First-principles data

crystal  symmetry  method  result
tetragonal ordered MgTe₀.₂₅Se₀.₅S₀.₂₅  I-42m, tetragonal  DFT (r2SCAN)  volume of the unit cell (16 atoms) 432.0 Å³
tetragonal Hf₄RhGa  P4/mmm, tetragonal  SG4  volume of the conventional unit cell 112.4 Å³; number of formula units Z 1
rock-salt SnTe  Fm-3m  PW91  unit cell volume 261.4 Å³; number of formula units Z 4
monoclinic In₅N₂PAs₂  Cm, monoclinic  HISS+SOC  volume of the unit cell (20 atoms) 426.5 Å³; volume per atom 21.32 Å³
rhombohedral Pt₆Al₈Si  R-3, rhombohedral  DFT (PBEsol)  conventional cell volume (hexagonal axes) 708.7 Å³; number of formula units Z 3
tetragonal U₂Ir₂Sn  P4/mbm, tetragonal  DFT (r2SCAN)  volume of the conventional unit cell 211.8 Å³; number of formula units Z 2; volume per atom 21.18 Å³
monoclinic NaZrO(AsO₄)  C2/c, monoclinic  r²SCAN+rVV10  unit cell volume 427.2 Å³; number of atoms in the cell 32
tetragonal PdSi  P4/nmm, tetragonal  SevenNet-0 (machine-learned potential)  unit cell volume 57.73 Å³; number of atoms in the cell 4; volume per atom 14.43 Å³
tetragonal NaGaTe₂  I-42d, tetragonal  DFT (r2SCAN)  unit-cell volume (16 atoms) 541.2 Å³
cubic Cu₂S  Pn-3m, cubic  revPBE  unit cell volume (Z = 2) 124.4 Å³; volume per atom 20.73 Å³
monoclinic MoSSe  Cm, monoclinic  r²SCAN+D3(BJ)  unit-cell volume (Z = 4) 230.2 Å³
rhombohedral RbLi₂BiCl₆  R-3, rhombohedral  AM05  volume of the conventional unit cell (hexagonal axes, 30 atoms) 879.4 Å³
hexagonal LaHI₂  P6₃/mmc, hexagonal  r²SCAN+D3(BJ)  volume of the unit cell (Z = 2) 240.0 Å³
hexagonal Na₃Ba₃P₂Sb  P-62m, hexagonal  r²SCAN+D3(BJ)  volume of the conventional unit cell (9 atoms) 270.1 Å³; volume per atom 30.01 Å³
tetragonal SrAu₂Se₄  I4₁/a, tetragonal  DFT (LDA)  volume of the conventional unit cell 677.8 Å³; number of formula units Z 4; volume per atom 24.21 Å³
rhombohedral Na₃NiMn₃S₈  R-3m, rhombohedral  DFT (r2SCAN)  unit cell volume (hexagonal axes) 842.4 Å³; number of atoms in the cell 45; volume per atom 18.72 Å³